Computed values

Calculations on CB electrons in benitoite-type BaTiSi3O9 with r2SCAN + SOC (remark: The electrons are so heavy that they may hop rather than move in bands, which the calculation assumes) yield a highest power factor over relaxation time (300 K) of 23 ×10¹⁰ W/(m K² s), a highest power factor over relaxation time (600 K) of 22 ×10¹⁰ W/(m K² s) and a highest power factor over relaxation time (900 K) of 19 ×10¹⁰ W/(m K² s).

With DFT-r2SCAN, we obtain for SrHgZn2F8 (I-4) an energy above hull of 27 meV/atom, a cohesive energy of 3.75 eV/atom, a density of 5.77 g/cm³ and a formation energy with spin-orbit coupling of -2.725 eV/atom.

With HSE06 + SOC, we obtain for free holes in Ba1 O2 Zn1 (P3121) a highest power factor over relaxation time (300 K) of 13 ×10¹⁰ W/(m K² s), a highest power factor over relaxation time (600 K) of 21 ×10¹⁰ W/(m K² s) and a highest power factor over relaxation time (900 K) of 23 ×10¹⁰ W/(m K² s).

With DFT-r2SCAN, we obtain for Fr2ThF6 (P-62m) an energy of formation of -3.82 eV/atom.

Measurements on F1 Tl1 (Pbcm) find a bulk modulus of 19.1 GPa. With r2SCAN+rVV10, we obtain for F1 Tl1 (Pm-3m) a bulk modulus of 53 GPa.

With r2SCAN+rVV10 with HSE06 band edges, we obtain for a Se antisite on the Ge site (Se_Ge) in Ge1 Se3 Tl2 (P-1) a unpaired electrons (charge +2) of 0.00, a unpaired electrons (charge 0) of 0.00, a unpaired electrons (charge -1) of 1 and a unpaired electrons (charge -2) of 0.00.

With r2SCAN+U and HSE06, we obtain for As1 Ni1 O3 (P1) (remark: signs depend on the cell's orientation) a piezoelectric strain coefficient (d11) of -1.7 pC/N, a piezoelectric strain coefficient (d12) of 4.3 pC/N, a piezoelectric strain coefficient (d13) of 1.1 pC/N, a piezoelectric strain coefficient (d14) of 1.2 pC/N, a piezoelectric strain coefficient (d15) of -3.1 pC/N and a piezoelectric strain coefficient (d16) of -1.1 pC/N.

Calculations on H6 K2 O6 Pb1 (R-3) with DFT-r2SCAN yield a mean electron mass of 0.51 m_e.

Calculations on Ga1 Pt1 Sc1 Ti1 (P4mm) with DFT-HSE06 yield a calculated band gap of 0.00 eV.

With DFT-PBEsol, we obtain for ZnTl2Cl2 (I4/mmm) a mean electron mass of 0.33 m_e.

Calculations on In5 La2 Mg1 (I4/mmm) with DFT-r2SCAN yield an elastic constant (C11) of 102 GPa, an elastic constant (C12) of 18.7 GPa, an elastic constant (C13) of 34.4 GPa, an elastic constant (C33) of 104 GPa, an elastic constant (C44) of 39.2 GPa and an elastic constant (C66) of 31.1 GPa.

With r2SCAN with HSE06 band edges, we obtain for Sb on Sn's site in MgBeSn2P4 (I-4) (site 2b at 0 0 0.5, in the growth that favours it most) a formation energy with Fermi level in mid gap of 1.05 eV.

With r2SCAN+U, we obtain for RbVBP2O8(OH) (P21/c) an elastic constant (C46) of 23.7 GPa.

Calculations on C6H11BrN2O (P-1) with r2SCAN+rVV10 shifted to the HSE06 gap yield a refractive index at long wavelengths of 1.75, an electronic permittivity of 3.06, a refractive index at 589 nm of 1.80, a birefringence at long wavelengths of 0.311, a birefringence at 589 nm of 0.368 and a Abbe number of 20.

With r2SCAN + SOC, we obtain for electrons in SrGa2B2O7 (Cmcm) a highest power factor over relaxation time (300 K) of 2.7 ×10¹⁰ W/(m K² s), a highest power factor over relaxation time (600 K) of 7.6 ×10¹⁰ W/(m K² s) and a highest power factor over relaxation time (900 K) of 14 ×10¹⁰ W/(m K² s).

With DFT-PBEsol, we obtain for Pb4 Se3 Te1 (Pmmm) a density of 8.341 g/cm³ and a mean distance to the nearest neighbour of 3.064 Å.